First-principles data

Compound & Symmetry & Theory & Remark & Magnetic moment [μB/formula unit] \\
\hline
Mn2FeC6As6 & P-31m & HISS & another spin order may be lower & 10.00 \\
Ba2NiN2 & I4/mmm & HSE06 & other calculations of this phase find no net moment & 2.0 \\
MnFeNi2B4 & Pmm2 & r2SCAN & the magnetic order is undecided & 0.50 \\
F4 Lu1 Rb1 & P6̄ & r2SCAN & - & 0.00 \\
Cd1 Ni4 Pr1 & F4̄3m & r2SCAN & 4f moments left out & 0.82 \\
Bi2 Ce1 Co1 Ni1 & P4/nmm & r2SCAN & doubtful & 0.24 \\
La6Zr21C26 & Fm-3m & r2SCAN & - & 0.00 \\
MnGa3 & Fmmm & BLYP & another spin order may be lower & 2.79 \\
Cs1 Cu1 Pu2 S4 & Cmcm & r2SCAN & - & 10.0 \\
Al1 C1 N1 Si1 & Pca2₁ & r2SCAN & - & 0.00 \\
KNa2AuO2 & C2/c & r2SCAN & - & 0.00 \\
Ca1 Co1 O10 Si4 & Ccce & r2SCAN+U & - & 3.00 \\
CaTaNbCo3 & I4/mmm & PBEsol & another spin order may be lower & 1.21 \\
Be3 Cu1 & P6₃/mmc & r2SCAN & - & 0.00 \\
S2 Sc1 Zr1 & R3̄m & r2SCAN+rVV10 & - & 0.00 \\
Sm2Mo3O12 & C2/c & HSE06 & 4f moments left out & 0.00 \\
L21 Pd₂HfIn & - & PBE0 & - & 0.00 \\
K2PdTl2 & Cmce & optB86b-vdW & - & 0.00 \\
F4 Pd1 & Cmmm & r2SCAN+rVV10 & - & 0.00 \\
In5 S9 Sc1 & P6₃cm & r2SCAN+rVV10 & - & 0.00 \\
Cu2 Sc1 Si2 & I4/mmm & r2SCAN & - & 0.00 \\
As2 Cs1 Ni2 & C2/c & r2SCAN & - & 0.00 \\
Mo1 Re1 Se6 Ti1 & P3m1 & LAK & another spin order may be lower & 1.0 \\
Br6 K1 Li1 Np1 & P3̄1c & r2SCAN+rVV10 & - & 0.00 \\
Ge4 Rh7 Y3 & C2/m & r2SCAN & - & 0.00 \\
BaMgF4 & Cmc21 & r2SCAN & - & 0.00 \\
Cl3 Hg1 K1 & P4/mmm & r2SCAN+rVV10 & - & 0.00 \\
Hg1 Mn1 Te2 & R3m & rSCAN & not the ground state & 5.0 \\
La3 O1 Zn1 & Pm3̄m & r2SCAN+rVV10 & - & 0.00 \\
Cr1 Nb1 O4 & Cmmm & PBE & other calculations of this phase find no net moment & 3.00 \\
Br3 Rb1 Sn1 & Pnma & HSE06 & - & 0.00 \\
Rb1 Si4 Ta16 Te16 & P4/m & r2SCAN+rVV10 & - & 0.00 \\